Simulation summary

Within DFT (r2SCAN), Mn₃SiC (space group Cmcm) is found to have a bulk modulus of 188 GPa.
Within DFT (r2SCAN), ZrCrGe (space group Pnma) is found to have a bulk modulus of 122 GPa.
Within r2SCAN+rVV10, Zr₃AsTe₃ (space group P2₁/m) is found to have a bulk modulus of 61 GPa.
Ni₂ZrSb (space group Fm3̄m) was studied in DFT (r2SCAN), where its bulk modulus equals 161 GPa.
Sr2AuZn4Ge3 (space group P-4m2) was studied in DFT (r2SCAN), where its bulk modulus equals 68 GPa.
Within DFT (r2SCAN), Sr₃Au₃Al₂ (space group Cmcm) is found to have a bulk modulus of 44 GPa.
Within MACE-MPA-0 (machine-learned potential), Ru8Ag (space group I4/mmm) is found to have a bulk modulus of 236 GPa.
ZnInGa₂As₃Te (space group Cmc2₁) was studied in r2SCAN+rVV10, where its bulk modulus equals 63 GPa.
FeCrO₄ (space group I4₁md) was studied in r2SCAN+U, where its bulk modulus equals 219 GPa.
Ta₄Ru₅Zn (space group P4/mmm) was studied in DFT (r2SCAN), where its bulk modulus equals 245 GPa.
Within PET-OMAD-S (machine-learned potential), KCN (space group Cc) (pressure: 0.5 GPa) (remark: doubtful: it relaxed to a cell whose proportions differ from the given one's by over 8%) is found to have a bulk modulus of 16 GPa. When KCN (cubic, Fm-3m) at ambient pressure is measured, the bulk modulus is 14.3 GPa (single crystal, 298 K, derived from single-crystal elastic constants).
CsHf₂N₃ (space group Cmc2₁) was studied in DFT (r2SCAN), where its bulk modulus equals 126 GPa.
Within DFT (r2SCAN), SrAg₂RhF₈ (space group P2/m) is found to have a bulk modulus of 56 GPa.
MgGdPtGe₂ (space group I4̄m2) was studied in DFT (PBEsol), where its bulk modulus equals 105 GPa.
Li₂TlAsSe₄ (space group I4̄2m) was studied in DFT (r2SCAN), where its bulk modulus equals 26 GPa.
Within MACE-MPA-0 (machine-learned potential), Mg2Mo4NiRh5 (space group I4/mmm) is found to have a bulk modulus of 160 GPa.
Within DFT (r2SCAN), Ti₄Mo₁₃Re₃S₃₂ (space group R3m) is found to have a bulk modulus of 96 GPa.
NiSiP₂ (space group P4̄m2) was studied in PET-OMat-S (machine-learned potential), where its bulk modulus equals 105 GPa.
La₂CuAl₂ (space group C2/m) was studied in DFT (r2SCAN), where its bulk modulus equals 44 GPa.
Within DFT (r2SCAN), Ir₂Zn₅ (space group C2/c) is found to have a bulk modulus of 126 GPa.
Within r2SCAN+rVV10, Ba2Ca2Bi2O (space group I4/mmm) is found to have a bulk modulus of 42 GPa.
Within PET-OMat-S (machine-learned potential), WRu₂Co (space group R3̄m) is found to have a bulk modulus of 241 GPa.
SrPd3O4 (space group Pm-3n) was studied in DFT (r2SCAN), where its bulk modulus equals 174 GPa.
Mg₂Pd₈As (space group P4/mmm) was studied in DFT (r2SCAN), where its bulk modulus equals 146 GPa.